1. MgB (R-3m, #166): G0W0@r²SCAN lifetime of electrons at 2 eV by G0W0 7.9 fs, inelastic mean free path of electrons at 2 eV by G0W0 9.1 nm, inelastic mean free path of electrons at 5 eV by G0W0 2.2 nm, lifetime of holes at 2 eV by G0W0 5.4 fs, inelastic mean free path of holes at 2 eV by G0W0 4.7 nm
2. Nb5Te4 (I4/m): G0W0@r²SCAN lifetime of electrons at 2 eV by G0W0 5.7 fs, inelastic mean free path of electrons at 2 eV by G0W0 1.1 nm, inelastic mean free path of electrons at 5 eV by G0W0 0.8 nm, lifetime of holes at 2 eV by G0W0 6.1 fs, inelastic mean free path of holes at 2 eV by G0W0 1.2 nm
3. Au₅Si₃ (C2/m, #12), start: r²SCAN: G0W0@r²SCAN lifetime of electrons at 2 eV by G0W0 13.3 fs, inelastic mean free path of electrons at 2 eV by G0W0 8.1 nm, lifetime of holes at 2 eV by G0W0 11.9 fs, inelastic mean free path of holes at 2 eV by G0W0 4.1 nm, inelastic mean free path of electrons at 5 eV by G0W0 1.8 nm
4. padmaite (BiPdSe), start: r²SCAN: G0W0@r²SCAN lifetime of electrons at 2 eV by G0W0 8.2 fs, inelastic mean free path of electrons at 2 eV by G0W0 2.5 nm